compound; symmetry; theory; remark; result
Li2CrVO4; C2/m; r²SCAN; -; "mean field temperature 383 K; Curie Weiss temperature -300 K; magnon bandwidth 192 meV"
La6Fe2Cu; Immm; r²SCAN; -; "mean field temperature 1150 K; Curie Weiss temperature 475 K; magnon bandwidth 740 meV"
CsZnCrSe₃; P2₁/m, monoclinic; r2SCAN+rVV10; -; "mean field temperature 299 K; Curie Weiss temperature 299 K; magnon bandwidth 79 meV; spin wave stiffness 18 meV Å²; exchange stiffness 0.14 pJ/m"
Ca₂GaRuO₆; P2₁/c, monoclinic; r²SCAN; -; "mean field temperature 48 K; Curie Weiss temperature -138 K"
CuTi₂Se₄; C2/m, monoclinic; r²SCAN; -; "mean field temperature 173 K; Curie Weiss temperature 160 K; magnon bandwidth 343 meV"
Ca₃V₂Cu₂P₄; P3̄m1, trigonal; r²SCAN; The state that began with all its spins parallel has lost its moments, and lies 95 meV per spin above this order in r2SCAN, which is far less than parallel spins do in the model. So its spins don't follow the model, and none of these values can be relied on; "mean field temperature 1240 K; Curie Weiss temperature -1350 K; magnon bandwidth 357 meV"